Calculated properties

At the HSE06 + SOC level, p-type transport in In7AlP8 (space group F-43m) shows a peak τ-scaled power factor σS²/τ at room temperature under the constraint abs(S) ≥ 100 μV K⁻¹ of 14 ×10¹⁰ W/(m K² s).

At the HSE06 + SOC level, conduction-band electrons in platinum(IV) pyrophosphate (space group P21/c) shows a peak τ-scaled power factor σS²/τ at room temperature under the constraint abs(S) ≥ 100 μV K⁻¹ of 8.5 ×10¹⁰ W/(m K² s).

At the HSE06 + SOC level, holes in LaYO2Te (space group I4mm) shows a peak relaxation-time-normalized power factor at room temperature of 45 ×10¹⁰ W/(m K² s), a peak relaxation-time-normalized power factor at 600 K of 94 ×10¹⁰ W/(m K² s) and a peak relaxation-time-normalized power factor at 900 K of 130 ×10¹⁰ W/(m K² s).

According to HSE06 + SOC, electrons in Th3N4 (space group R-3m) has a peak relaxation-time-normalized power factor at room temperature of 21 ×10¹⁰ W/(m K² s), a peak relaxation-time-normalized power factor at 600 K of 49 ×10¹⁰ W/(m K² s) and a peak relaxation-time-normalized power factor at 900 K of 70 ×10¹⁰ W/(m K² s).

According to HSE06 + SOC, conduction-band electrons in MoAl3 (space group C2/m) has a peak τ-scaled power factor σS²/τ at room temperature under the constraint abs(S) ≥ 100 μV K⁻¹ of 3.2 ×10¹⁰ W/(m K² s), a peak τ-scaled power factor σS²/τ at 600 K under the constraint abs(S) ≥ 100 μV K⁻¹ of 8.2 ×10¹⁰ W/(m K² s) and a peak τ-scaled power factor σS²/τ at 900 K under the constraint abs(S) ≥ 100 μV K⁻¹ of 39 ×10¹⁰ W/(m K² s).

At the HSE06 + SOC level, holes in chalcopyrite CuGaSe2 (space group I-42d) shows a peak τ-scaled power factor σS²/τ at room temperature under the constraint abs(S) ≥ 100 μV K⁻¹ of 7.8 ×10¹⁰ W/(m K² s).

At the r2SCAN + SOC level, conduction-band electrons in orthorhombic perovskite potassium metaniobate shows a peak τ-scaled power factor σS²/τ at room temperature under the constraint abs(S) ≥ 100 μV K⁻¹ of 3.7 ×10¹⁰ W/(m K² s).

At the r2SCAN + SOC level, conduction-band electrons in ScSe2 (space group C2/m) (remark: The undoped crystal's own electrons and holes change the coefficient by 10 μV/K or more up to 10¹⁹ per cm³ at 600 K and up to 10¹⁹ at 900 K, and the second set's often at heavier doping and lower temperature too. Those values hang on the gap, and on giving electrons and holes the same relaxation time. r2SCAN usually makes a gap too narrow. HSE06 gives these bands a gap of 0.87 eV) shows a peak relaxation-time-normalized power factor at room temperature of 7.0 ×10¹⁰ W/(m K² s), a peak relaxation-time-normalized power factor at 600 K of 20 ×10¹⁰ W/(m K² s) and a peak relaxation-time-normalized power factor at 900 K of 33 ×10¹⁰ W/(m K² s).

At the r2SCAN + SOC level, conduction-band electrons in Cs2In3 (space group I4/mmm) (remark: The undoped crystal's own electrons and holes change the coefficient by 10 μV/K or more up to 10¹⁹ per cm³ at 300 K, up to 10¹⁹ at 600 K and up to 10²⁰ at 900 K, and the second set's often at heavier doping and lower temperature too. Those values hang on the overlap, and on giving electrons and holes the same relaxation time. r2SCAN can close a real gap. HSE06 gives these bands a gap of 0.16 eV) shows a peak relaxation-time-normalized power factor at room temperature of 4.1 ×10¹⁰ W/(m K² s), a peak relaxation-time-normalized power factor at 600 K of 8.5 ×10¹⁰ W/(m K² s) and a peak relaxation-time-normalized power factor at 900 K of 16 ×10¹⁰ W/(m K² s).

According to r2SCAN + SOC, p-type transport in GeNb3S6 (space group P63/mcm) (remark: The undoped crystal's own electrons and holes change the coefficient by 10 μV/K or more up to 10²¹ per cm³ at 300 K, up to 10²¹ at 600 K and up to 10²¹ at 900 K, and the second set's often at heavier doping and lower temperature too. Those values hang on the overlap, and on giving electrons and holes the same relaxation time. r2SCAN can close a real gap. HSE06 gives these bands no gap) has a peak relaxation-time-normalized power factor at room temperature of 1.9 ×10¹⁰ W/(m K² s), a peak relaxation-time-normalized power factor at 600 K of 7.4 ×10¹⁰ W/(m K² s) and a peak relaxation-time-normalized power factor at 900 K of 15 ×10¹⁰ W/(m K² s).

According to r2SCAN + SOC, conduction-band electrons in TmIr3B2 (space group P6/mmm) (remark: The undoped crystal's own electrons and holes change the coefficient by 10 μV/K or more up to 10²¹ per cm³ at 300 K, up to 10²¹ at 600 K and up to 10²¹ at 900 K, and the second set's often at heavier doping and lower temperature too. Those values hang on the overlap, and on giving electrons and holes the same relaxation time. r2SCAN can close a real gap. In the DFT code and without spin-orbit coupling, HSE06 gives these bands no gap) has a peak relaxation-time-normalized power factor at room temperature of 6.5 ×10¹⁰ W/(m K² s), a peak relaxation-time-normalized power factor at 600 K of 18 ×10¹⁰ W/(m K² s) and a peak relaxation-time-normalized power factor at 900 K of 30 ×10¹⁰ W/(m K² s).

At the HSE06 + SOC level, conduction-band electrons in Rb3(B12H12)Br (space group R-3m) shows a peak τ-scaled power factor σS²/τ at 900 K under the constraint abs(S) ≥ 100 μV K⁻¹ of 14 ×10¹⁰ W/(m K² s).

According to HSE06 + SOC, holes in ZrRh3B (space group Pm-3m) has a peak τ-scaled power factor σS²/τ at 600 K under the constraint abs(S) ≥ 100 μV K⁻¹ of 42 ×10¹⁰ W/(m K² s).

At the r2SCAN + SOC level, conduction-band electrons in caesium hexachloroplumbate(IV) (space group Fm-3m) shows a peak relaxation-time-normalized power factor at room temperature of 2.7 ×10¹⁰ W/(m K² s), a peak relaxation-time-normalized power factor at 600 K of 7.3 ×10¹⁰ W/(m K² s) and a peak relaxation-time-normalized power factor at 900 K of 12 ×10¹⁰ W/(m K² s).

According to HSE06 + SOC, conduction-band electrons in SrCuScTe2S (space group Cmcm) has a peak relaxation-time-normalized power factor at room temperature of 3.1 ×10¹⁰ W/(m K² s), a peak relaxation-time-normalized power factor at 600 K of 8.6 ×10¹⁰ W/(m K² s) and a peak relaxation-time-normalized power factor at 900 K of 16 ×10¹⁰ W/(m K² s).

At the HSE06 + SOC level, holes in BaSrCr2O8 (space group R-3) shows a peak relaxation-time-normalized power factor at room temperature of 20 ×10¹⁰ W/(m K² s), a peak relaxation-time-normalized power factor at 600 K of 22 ×10¹⁰ W/(m K² s) and a peak relaxation-time-normalized power factor at 900 K of 20 ×10¹⁰ W/(m K² s).